Computed values

## Mg3GaSn2 (space group Cmmm)
DFT (r2SCAN) results
R(450 nm): 80 %
R(550 nm): 77 %
R(633 nm): 74 %
R(650 nm): 73 %

## C2/m CoGe(001) on Fm-3m HoTe(100)
r2SCAN+rVV10 results
work of interfacial separation: 2.47 J/m2
shortest distance across the interface: 2.49 angstrom
contact potential difference V_CPD: 0.88 eV

## (11-20) lead metastannate surface (space group R-3c), 5.8 Å film
DFT (PBEsol) results
surface energy γ: 0.44 J/m2

## delafossite silver indium oxide (space group R-3m)
HSE06 + SOC results
undoped conductivity σ along lattice vector a divided by scattering time τ at 900 K: 0.00068 ×10¹⁸ per Ω m s
intrinsic c-axis conductivity per unit relaxation time (σc/τ) at T = 900 K: 0.00081 ×10¹⁸ per Ω m s